First-principles data

Calculations on Y$_2$Cr$_3$Sn$_5$ (#128) with r2SCAN meta-GGA yield a cell volume (Z = 4) of 912.0 Å³.
With HSE06 hybrid DFT, we obtain for Pd$_4$Ga (#65) a cell volume (Z = 2) of 158.8 Å³.
Calculations on BP (#194) with DFT-LDA yield a cell volume of 68.96 Å³ and a number of formula units Z of 2.
Calculations on Sc$_6$CoNi$_3$Zn$_2$ (#107) with r2SCAN meta-GGA yield a cell volume of 393.3 Å³ and a number of atoms in the cell of 24.
With revPBE+D3, we obtain for ordered Cd$_{0.5}$Zn$_{0.5}$O (#156) a cell volume (4 atoms) of 57.67 Å³ and a volume per atom of 14.42 Å³.
With r2SCAN meta-GGA, we obtain for ZnO a cell volume of 47.51 Å³, a number of formula units Z of 2 and a volume per atom of 11.88 Å³.
Calculations on ZrMoW$_2$N$_2$ (#38) with optB86b-vdW yield a cell volume (Z = 2) of 158.3 Å³.
With r2SCAN meta-GGA, we obtain for Ca2Ge3O8 (R-3c) a cell volume (hexagonal axes, 234 atoms) of 2752 Å³.